First-principles data

r2SCAN+U gives K1 O5 P1 U1 [C2/c] a cell volume V of 502.7 Å³, a number of formula units Z of 4 and a volume per atom of 15.71 Å³.
r2SCAN+rVV10 predicts that In3AsS2 [Pmn21] has a cell volume V of 340.6 Å³ and a number of atoms in the cell of 12.
r2SCAN predicts that BiSc2O2 [I4/mmm] has a cell volume V of 171.2 Å³, a number of formula units Z of 2 and a volume per atom of 17.12 Å³.
WC gives L12 Cu3Al a cell volume V of 47.86 Å³ and a number of formula units Z of 1.